First-principles data

TlAg3HfS4 (P-43m)
functional: r2SCAN+rVV10
electron DOS effective mass: 0.98 m_0
conduction band effective density of states Nc at 300 K: 2.4e+19 cm^-3
energy distance from the lowest conduction band to the next: 0.72 eV
hole effective mass mh*: 0.91 m_0
valence band DOS mass: 2.5 m_0
Nv at 300 K: 9.7e+19 cm^-3

Heusler HfPd2Sn (Fm-3m), +1.6% biaxial strain in the (001) plane
functional: SevenNet-l3i5 (machine-learned potential)
minimum optical phonon frequency ω_min at the Γ point (imaginary modes negative): 58.99 1/cm

Sc₃Au₄Zn₂ (Amm2)
functional: DFT (r2SCAN)
reflectivity (450 nm): 50 %
reflectivity (550 nm): 56 %
reflectivity (633 nm): 60 %
reflectivity (650 nm): 60 %

Cs₃ErSc₂Te₆ (C2/m)
functional: r2SCAN+rVV10 shifted to the HSE06 gap
remark: 4f levels left out
calculated absorption onset relative to the band gap: 0.71 eV
threshold energy for direct absorption of 10 per micrometer: 2.49 eV
coefficient of direct absorption for 589 nm light: 0.00 per μm
ideal solar conversion efficiency of a 0.5 micron thick PV cell without phonon-assisted absorption: 10.0 %

NaAlH₄ (sodium aluminum hydride) (Cmcm)
functional: DFT (r2SCAN)
electron DOS effective mass: 1.6 m_0
conduction band effective density of states Nc at 300 K: 5.1e+19 cm^-3
energy distance from the lowest conduction band to the next: 0.00 eV
hole effective mass mh*: 1.8 m_0
valence band DOS mass: 7.8 m_0
Nv at 300 K: 5.5e+20 cm^-3

Ba₂PdF₆ (Cmce), electrons
functional: r2SCAN with spin–orbit coupling
remark: The electrons are so heavy that they may hop rather than move in bands, which the calculation assumes
Seebeck coefficient at 600 K and a carrier concentration of 1e+18 cm⁻³: -808 μV/K
Seebeck coefficient at 600 K and a carrier concentration of 1e+19 cm⁻³: -610 μV/K
Seebeck coefficient at 600 K and a carrier concentration of 1e+20 cm⁻³: -411 μV/K
Seebeck coefficient at 600 K and a carrier concentration of 1e+21 cm⁻³: -206 μV/K

Cs₂TiSe₃ (Cmcm), +2% (010) biaxial strain
functional: DFT (PBEsol)
minimum optical phonon frequency ω_min at the Γ point (imaginary modes negative): 31.41 1/cm

MgZn4Te5 (P3m1)
functional: r2SCAN+rVV10
elastic constant C11: 78.8 GPa
elastic constant C12: 36.3 GPa
elastic constant C13: 27.5 GPa
elastic constant C33: 97.0 GPa
elastic constant C44: 16.4 GPa
elastic constant C14: 0.3 GPa

Ga2AlVO6 (C2/c), at 600 K
functional: r2SCAN+U
median mean free path (MFP) of heat-conducting phonons: 64 nm
median vg of heat-carrying phonons: 4.0 km s⁻¹
median phonon lifetime (heat-carrying modes): 13 ps

bcc Mo(111)/tetragonal NbPd₃(101) junction
functional: r2SCAN+rVV10
W_sep: 5.11 J m-2
smallest cross-interface atomic separation: 2.58 Å
CPD: -0.0822 eV

C₂₀H₁₄N₂O₂ (P1̄), self-trapped hole
functional: r2SCAN+rVV10
remark: no self-trapped carrier was found
EST: 0.00 eV

Zn₃Se₂Te (Imm2), +3% biaxial (001) strain at constant perpendicular cell length
functional: DFT (r2SCAN)
mean distance to the closest neighbouring atom: 2.529 Å
smallest first-neighbour distance of zinc: 2.501 Å
longest Zn bond length in the first coordination shell: 2.687 Å

Rb3NaMn2Cl8 (P-3m1)
functional: r2SCAN+U+rVV10 shifted to the HSE06 gap
threshold energy for direct absorption of 1 per micrometer: 5.53 eV
calculated absorption onset relative to the band gap: 0.21 eV
threshold energy for direct absorption of 10 per micrometer: 6.63 eV
coefficient of direct absorption for 589 nm light: 0.00 per μm
ideal solar conversion efficiency of a 0.5 micron thick PV cell without phonon-assisted absorption: 0.0 %

W₃MoSe₈ (P6̄m2), (0001) slab, top layer Se, then W, Se, Se and Mo, from the bulk band edges
functional: hybrid DFT (HSE06)
E_vac − E_CBM: 3.78 eV

Ti3InGa2 (P4/mmm)
functional: DFT (r2SCAN)
G-modulus: 72.7 GPa
E: 181 GPa
Poisson ratio (ν): 0.25
calculated density: 6.63 g/cc
inverse volume compressibility: 119 GPa
A^U: 0.40

CoCrS3 (P21/m)
functional: r2SCAN with spin–orbit coupling
magnetocrystalline anisotropy energy per unit volume: 0.020 MJ/m³
magnetic anisotropy ΔE: 0.010 meV per magnetic atom
spin-only magnetisation: 0.43 T

Ag₂PuCl₆ (P4₂/mnm)
functional: r2SCAN+U
occupied Cl 3p band center relative to the valence band maximum: -2.69 eV

Ag2MgF4 (I4/mmm)
functional: r2SCAN shifted to the HSE06 gap
threshold energy for direct absorption of 1 per micrometer: 4.28 eV
calculated absorption onset relative to the band gap: 0.86 eV
threshold energy for direct absorption of 10 per micrometer: 5.94 eV
coefficient of direct absorption for 589 nm light: 0.00 per μm
ideal solar conversion efficiency of a 0.5 micron thick PV cell without phonon-assisted absorption: 0.1 %

ScTaO₄ (scandium tantalate) (Pnc2)
functional: MACE-MPA-0+D3(BJ) (machine-learned potential)
minimum optical phonon frequency ω_min at the Γ point (imaginary modes negative): 126.5 1/cm

CsRbCdBr₄ (P2₁/m)
functional: r2SCAN+rVV10
E_above_hull: 30 meV per atom
atomization energy per atom: 2.88 eV atom⁻¹
calculated density: 4.12 g/cc

Sc₂Zn (I4/mmm), fixed Sc₂Ag cell
functional: DFT-LDA
DOS within ~0.2 eV of EF: 1.470 states/eV per atom
mean Fermi speed: 1.842 10⁵ m/s

MgY3N (Pm-3m), +3% biaxial strain in the (001) plane
functional: DFT (r2SCAN)
cell volume per atom: 24.1 Å3/atom

Sc₃Si₅(112̄0)/Si(001), F interstitial at the interface, 1.12 × 10¹⁴ atoms per square centimeter
functional: hybrid DFT (HSE06)
remark: another sort of site lies lower; an idealized interface; the same calculation in r2SCAN failed its lab check
energy change on moving from the main interface site to an interstitial site in the bulk of silicon: 2.34 eV
interfacial interstitial energy relative to the main interface site: -0.04 eV
substitutional site energy on the Si site at the interface, relative to the main interface site: -0.15 eV
ΔE (interstitial in Sc₃Si₅ interior minus main interface site): 0.77 eV

Mn₂TaAl (Fm3̄m)
functional: DFT (r2SCAN)
Bader partial charge averaged over Mn sites: -0.46 e
Bader partial charge averaged over Ta sites: 0.30 e
Bader partial charge averaged over Al sites: 0.63 e

SrIn₆Sn₅ (Immm)
functional: DFT (r2SCAN)
Bader partial charge averaged over Sr sites: 1.33 e
Bader partial charge averaged over In sites: -0.04 e
Bader partial charge averaged over Sn sites: -0.22 e

InAl3As3Sb (R3m), (11-20) surface, 6.3 Å film
functional: hybrid DFT (HSE06)
surface energy σ: 0.68 J m-2

Lu₂YScC₃ (P222₁)
functional: hybrid DFT (HSE06)
calculated Eg: 1.09 eV

Cu₄MgO₃ (Pm)
functional: DFT (r2SCAN)
magnetic moment: 0.02 μB per atom

Y2AuAl2 (C2/m)
functional: DFT (r2SCAN)
hyperbolic bandwidth: 0.00 eV
average imaginary part of the interband relative permittivity (800–2500 nm): 37

NaZnHP2O7 (P-1)
functional: DFT (r2SCAN)
high-frequency dielectric constant ε∞: 2.66
ionic permittivity: 5.31
RI: 1.63
birefringence: 0.060
sub-bandgap reflectance: 0.057
αe: 11.0 Å³ per formula unit

Pd3PtAg (C2/m)
functional: r2SCAN with spin–orbit coupling
Pt orbital magnetic moment (spin quantization axis along b): 0.169 μB

EuCuIn₄ (Cmcm)
functional: DFT (r2SCAN)
shortest Cu–In distance: 2.63 Å
shortest In–In bond length: 2.96 Å
shortest Eu–In distance: 3.25 Å